Simulation summary

TiMoAs (P-62m) by r2SCAN → calculated density 7.795 g/cm³, nearest-neighbor distance averaged over all atoms 2.576 Å, lattice parameter a 6.927 Å, c 3.364 Å, average Mo-site bond length (12 nearest neighbors) 2.836 Å
Pt₆TeSe₇ (Cm) by r2SCAN+rVV10 → calculated density 10.73 g/cm³, nearest-neighbor distance averaged over all atoms 2.485 Å, lattice parameter a 23.32 Å, b-axis lattice constant 3.775 Å, c 6.535 Å, interaxial angle β in the conventional cell 95.33 °
Li₃ThSnAs₃ (R3̄m) by HSEsol → calculated density 5.78 g/cm³, decomposition energy (negative if stable) 56 meV per atom
Ru6Ga5P (Immm) by r2SCAN → calculated density 10.29 g/cm³, nearest-neighbor distance averaged over all atoms 2.523 Å, lattice parameter a 4.194 Å, b-axis lattice constant 5.998 Å, c 12.65 Å, average Ga-site bond length (14 nearest neighbors) 2.761 Å
Sc₆Ga₂N (Fm3̄m), +1% biaxial strain in the (001) plane by r2SCAN → calculated density 4.113 g/cm³, nearest-neighbor distance averaged over all atoms 2.374 Å, shortest bond length from Ga to its first coordination sphere 3.105 Å, longest Ga bond length in the first coordination shell 3.133 Å, strain perpendicular to the (001) plane -0.837 %
Sc₂Fe₃Al (P6₃/mmc) by r2SCAN → calculated density 5.15 g/cm³, decomposition energy (negative if stable) 10 meV per atom, cohesive energy 4.53 eV/atom, DOS(EF) 0.67 per eV per atom
amorphous Si28Ge10Te62 by r2SCAN+rVV10 (remark: a learned potential made the glass) → mass density (ρ) 4.491 g/cm³, E 19.267 GPa, ⟨CN⟩ 2.750, average bond length 2.552 Å, ΔEf 0.027 eV/atom
argentic fluoride (Cmce) by r2SCAN+D3(BJ) → calculated density 5.840 g/cm³, nearest-neighbor distance averaged over all atoms 2.082 Å, lattice parameter a 5.682 Å, b-axis lattice constant 5.621 Å, c 5.193 Å, average Ag-site bond length (4 nearest neighbors) 2.082 Å; vs measured: AgF2 (Pbca): density 5.942 g/cm³ (293 K)
Nd₄PdGa₆Al₆ (Im3̄m) by r2SCAN → calculated density 6.28 g/cm³, decomposition energy (negative if stable) 79 meV per atom, DOS(EF) 0.26 per eV per atom
Mn₃Ge (I4mm) by r2SCAN → calculated density 7.16 g/cm³
Cu₅₀Zr₂₉Au₁₁Si₁₀ glass by r2SCAN (remark: a learned potential made the glass) → mass density (ρ) 8.739 g/cm³, ΔEf -0.241 eV/atom
θ-dinickel silicide by PBEsol → calculated density 7.583 g/cm³, nearest-neighbor distance averaged over all atoms 2.308 Å, lattice parameter a 3.869 Å, c 4.915 Å, average Ni-site bond length (8 nearest neighbors) 2.467 Å; vs measured: density 7.88 g/cm³ (θ, hexagonal, X-ray), a = 3.805, c = 4.89 Å (θ (Ni2In type))
Rb2HfBrI5 (I4mm) by r2SCAN → calculated density 4.595 g/cm³, nearest-neighbor distance averaged over all atoms 3.061 Å, lattice parameter a 8.262 Å, c 11.26 Å, average Rb-site bond length (12 nearest neighbors) 4.083 Å
WMoS₄ (Cmm2) by r2SCAN+rVV10 (remark: elastically unstable) → calculated density 6.14 g/cm³
CuGaTeS (Cc) by r2SCAN → calculated density 5.38 g/cm³, decomposition energy (negative if stable) 40 meV per atom, cohesive energy 3.48 eV/atom
Ga₄SnO₈ (C2/m) by r2SCAN+rVV10 → calculated density 5.86 g/cm³, decomposition energy (negative if stable) 17 meV per atom, cohesive energy 5.04 eV/atom
Li5B4 (P-3m1) by r2SCAN → calculated density 1.14 g/cm³, cohesive energy 3.70 eV/atom, DOS(EF) 0.283 per eV per atom
Be₂₆PdSe₂₇ (F4̄3m) by r2SCAN → calculated density 4.35 g/cm³, decomposition energy (negative if stable) 37 meV per atom, cohesive energy 4.05 eV/atom, DOS(EF) 0.05 per eV per atom
gurimite (barium orthovanadate) by r2SCAN → calculated density 5.16 g/cm³, decomposition energy (negative if stable) -141 meV per atom, cohesive energy 6.08 eV/atom; vs measured: density 5.14 g/cm³
In₃N (P6₃/m) by r2SCAN → calculated density 6.54 g/cm³, decomposition energy (negative if stable) 413 meV per atom, cohesive energy 2.63 eV/atom, DOS(EF) 0.26 per eV per atom
hollandite-type AgMn₄O₈ by r2SCAN+U → calculated density 5.47 g/cm³
Hf₃P₄ (P4/nmm) by r2SCAN+rVV10 → calculated density 8.84 g/cm³, decomposition energy (negative if stable) 61 meV per atom, cohesive energy 6.11 eV/atom, DOS(EF) 0.24 per eV per atom
full-Heusler ScCo₂Ge by r2SCAN → calculated density 7.43 g/cm³, cohesive energy 4.75 eV/atom, DOS(EF) 0.23 per eV per atom
Hf₃ZrC₂S₂ (P3̄m1) by r2SCAN → calculated density 9.920 g/cm³, nearest-neighbor distance averaged over all atoms 2.380 Å, lattice parameter a 3.386 Å, c 24.10 Å
Cu₃HfO₅ (P1̄) by r2SCAN → calculated density 7.69 g/cm³, decomposition energy (negative if stable) 86 meV per atom, cohesive energy 5.28 eV/atom
amorphous Si30Zr11Te59 oxide by r2SCAN+rVV10 (remark: a learned potential made the glass) → mass density (ρ) 4.675 g/cm³, E 56.427 GPa, average cation coordination number 4.274, average bond length 1.888 Å, ΔEf -1.913 eV/atom
YSc₄ (I4/mmm) by r2SCAN → calculated density 3.31 g/cm³
Sr₃SnV₁₂O₃₂ (Cm) by r2SCAN+U → calculated density 3.67 g/cm³, decomposition energy (negative if stable) 50 meV per atom
CaAgAs (P6̄m2) by r2SCAN → calculated density 5.473 g/cm³, nearest-neighbor distance averaged over all atoms 2.779 Å, lattice parameter a 4.444 Å, c 11.86 Å, average As-site bond length (3 nearest neighbors) 2.569 Å
KAl₂₃O₃₄ (Cm) by HSE06 → calculated density 3.24 g/cm³, decomposition energy (negative if stable) 56 meV per atom
K₅Y₂Si₄O₁₃F (P2₁/m) by r2SCAN → calculated density 3.19 g/cm³
TmCrGe (I4/mmm) by r2SCAN → calculated density 8.39 g/cm³, decomposition energy (negative if stable) 1 meV per atom, DOS(EF) 0.34 per eV per atom